Within r2SCAN, BaMgMnS3 (Cmcm) is found to have a DOS effective mass m_d* of the conduction band of 0.69 m_0, a 300 K effective density of conduction-band states N_C of 1.4e+19 cm^-3, a separation between the lowest conduction band and the next one of the same spin of 0.41 eV, a hole effective mass of 2.8 m_0, a m*_DOS,h of 6.7 m_0 and a hole effective density of states (Nv) at 300 K of 4.4e+20 cm^-3. Within r2SCAN, Sr2PdSn2O8 (C2/m, monoclinic) is found to have a vibrational contribution to the free energy at 50 K of 64 meV per atom, a vibrational contribution to the free energy at 100 K of 63 meV per atom, a vibrational contribution to the free energy at 200 K of 53 meV per atom, a vibrational contribution to the free energy at 298 K of 36 meV per atom, a vibrational contribution to the free energy at 600 K of -52 meV per atom and a vibrational contribution to the free energy at 1000 K of -225 meV per atom.